Simulation summary

According to r²SCAN+rVV10, rhombohedral Rb4Ce3BiS8 in #166 has a magnetic moment of 1.00 μB per formula unit.
According to r2SCAN, monoclinic Hf3Cu4Sn4 in #12 has a magnetic moment of 0.00 μB per formula unit.
At the WC level, rhombohedral Zr2VGa3 in #166 shows a magnetic moment of 0.43 μB per formula unit.
At the SOGGA level, Mn4Al3GaGe4 in I4mm (remark: another spin order may be lower) shows a magnetic moment of 6.75 μB per formula unit.